{"formula": "AsP2", "sg": "Cmc2_1, #36", "xc": "r2SCAN meta-GGA", "unit cell volume [Å³]": 597.4, "number of formula units Z": 8}
{"formula": "Nb4B2SnGe", "sg": "P-6m2, #187", "xc": "SCAN", "unit cell volume (8 atoms) [Å³]": 123.6}